{"formula": "monoclinic Na₂TiS₃", "sg": "C2/m, #12", "xc": "HSE06", "computed smallest direct band-gap energy Eg,dir [eV]": 2.27, "computed band gap including spin-orbit coupling [eV]": 2.05}
{"formula": "orthorhombic HfZrSb", "sg": "Pnma, #62", "xc": "Eliashberg theory (on r²SCAN's linear response, with PBEsol's spin-orbit correction)", "γ (r2SCAN, with SOC correction if any) [mJ/(mol K²)]": 8.29, "r2SCAN superconducting critical temperature from the anisotropic Eliashberg equations with any spin–orbit coupling (SOC) correction applied [K]": 0.6, "electron-phonon coupling constant λ": 0.45, "isotropic Migdal–Eliashberg critical temperature [K]": 0.5, "London magnetic penetration depth of the defect-free crystal (r2SCAN plus any SOC correction) [nm]": 85, "ξ_clean (r²SCAN, incl. spin-orbit coupling correction, if any) [nm]": 526}
{"formula": "Fm-3m LiCl(100) on Fm-3m SrO(100)", "xc": "r²SCAN+rVV10 with HSE06 band edges", "VBM of LiCl relative to SrO [eV]": -0.371, "CBM of LiCl relative to SrO [eV]": 2.75}
{"formula": "cubic CrV₄Se₈", "sg": "F4̄3m, #216", "xc": "r²SCAN", "local magnetic moment on Cr [μ_B]": 3.20, "local magnetic moment on V [μ_B]": 1.67}
{"formula": "Y2Hg2In", "sg": "P4/mbm", "case": "-4.5% biaxial strain in the (100) plane", "xc": "r²SCAN", "c-axis length [Å]": 3.875, "density ρ [g/cm^3]": 9.344, "mean nearest-neighbour (NN) spacing [Å]": 2.941, "minimum first-shell distance around In [Å]": 2.958, "maximum distance from In to its first-shell neighbors [Å]": 3.330, "perpendicular strain ε⊥ along the (100) normal [%]": 6.304}
{"formula": "SrMg2S3", "sg": "P-3m1", "xc": "PET-MAD-S 1.6 (machine-learned potential)", "minimum optical phonon frequency ω_min at the Γ point (imaginary modes negative) [cm-1]": 107.6, "κl,avg (300 K) [W/mK]": 3.881, "300 K lattice thermal conductivity (LTC) transverse to the c axis [W/mK]": 4.314, "κph ∥ c at 300 K [W/mK]": 3.014, "mean phonon thermal conductivity κph at 300 K, excluding phonon-isotope scattering [W/mK]": 3.938}
{"formula": "orthorhombic PtSiGe", "sg": "Pmn2₁, #31", "xc": "vdW-DF3-opt2", "atomic volume [Å³ per atom]": 16.9}
{"formula": "Nb(110) on Mg-terminated cubic perovskite-type KMgF₃(001)", "xc": "r²SCAN+rVV10", "remark": "this method failed a lab check: a work of adhesion's change between two substrates", "work of interfacial separation per unit area [J m-2]": 0.62, "work of adhesion (lesser of the work of separation and twice the metal surface energy) [J m-2]": 0.62, "contact angle [°]": 139}